DFT results

Within HSE06+SOC, holes in BaH₂ in P6₃/mmc, #194 is found to have a Seebeck coefficient (1e+18 cm⁻³ doping, 600 K) of 519 μV/K, a Seebeck coefficient (1e+19 cm⁻³ doping, 600 K) of 322 μV/K, a Seebeck coefficient (1e+20 cm⁻³ doping, 600 K) of 138 μV/K and a Seebeck coefficient (1e+21 cm⁻³ doping, 600 K) of 45 μV/K.

Within HSE06 hybrid DFT, YAgS2 in Pnma is found to have an optical permittivity ε_opt of 5.89, a n of 2.43, an optical birefringence of 0.104, a below-bandgap Fresnel reflectance of 0.173 and an electronic part of the polarisability (α_el) of 13.5 Å³ per formula unit.

BaTiTeO₆ in P312, #149 was studied in r2SCAN meta-GGA (remark: signs depend on the cell's orientation), where its second harmonic generation (SHG) coefficient d22 equals 3.71 pm/V.

Zn2Ge2Bi3As in C2 was studied in HSE06 hybrid DFT, where its frequency of the lowest Γ-point optical mode (negative values denote imaginary frequencies) equals 38.43 cm-1.

In₂SnS in I4̄2d, #122 ((001) in-plane biaxial strain of +1.5%) was studied in DFT (PBEsol), where its frequency of the lowest Γ-point optical mode (negative values denote imaginary frequencies) equals 37.75 cm-1.

Within r2SCAN+U, Mg₂NiWO₆ in R3, #146 is found to have an elastic stiffness constant C11 of 299 GPa, an elastic stiffness constant C12 of 124 GPa, an elastic stiffness constant C13 of 101 GPa, an elastic stiffness constant C33 of 275 GPa, an elastic stiffness constant C44 of 80.4 GPa and an elastic stiffness constant C14 of 10.0 GPa.

ZnAlAsSe in Pmm2 was studied in HSE06 hybrid DFT, where its calculated lowest direct bandgap equals 1.91 eV.

Within r2SCAN meta-GGA, AgScF₄ in P2₁/c, #14 is found to have a mean atomic volume of 14.3 Å3/atom.

Within r2SCAN meta-GGA, Mg₆Zn₂Ga in Immm, #71 is found to have a shear modulus μ of 19.9 GPa, an E of 52.6 GPa, a Poisson ratio (ν) of 0.32, a calculated density of 3.22 g/cm^3, a hydrostatic bulk modulus of 48.6 GPa and a universal anisotropy index A^U of 0.58.

Within r2SCAN meta-GGA, Y₂RhSi₃ in P6/mmm, #191 is found to have a zz component of the Rh electric-field-gradient tensor in its principal axis system of 12.1 ×10²¹ V/m², an EFG asymmetry parameter η at the Rh site of 0.00, a zz component of the Si electric-field-gradient tensor in its principal axis system of -2.04 ×10²¹ V/m² and an EFG asymmetry parameter η at the Si site of 0.37.

Within r2SCAN+rVV10 with HSE06 band edges, P2/c YTaO4(001) on Cmc21 Zn2PN3(100) is found to have a VBM of YTaO₄ relative to Zn₂PN₃ of -1.22 eV and a CBM of YTaO₄ relative to Zn₂PN₃ of 0.20 eV.

Within r2SCAN meta-GGA, Sr7CaPt2O12 in R32 (remark: signs depend on the cell's orientation) is found to have an ionic contribution to the Pockels coefficient r11 of -0.30 pm/V and an ionic contribution to the Pockels coefficient r41 of 0.07 pm/V.